- SrMgO$_2$(101) surface (space group Pnma, #62), Mg termination above O: r2SCAN filled surface states above valence top 0.37 eV, empty surface states below conduction bottom 1.06 eV, tensile surface stress averaged over directions -0.1 N/m
- CaTiGeO$_5$(110) surface (space group C2/c, #15), O termination above CaGeO: r2SCAN filled surface states above valence top 0.71 eV, tensile surface stress averaged over directions 1.7 N/m
- Ba3P4 (space group Fdd2), (010) surface, ending in BaP over BaP2: r2SCAN+rVV10 filled surface states above valence top 0.15 eV, tensile surface stress averaged over directions 1.1 N/m
- natrolite (Na$_2$Al$_2$Si$_3$O$_{10}$·2H$_2$O), (100) slab, a half-occupied layer of O termination above SiOH, a half-occupied layer of O and O: r2SCAN filled surface states above valence top 0.92 eV, empty surface states below conduction bottom 0.15 eV, tensile surface stress averaged over directions 0.3 N/m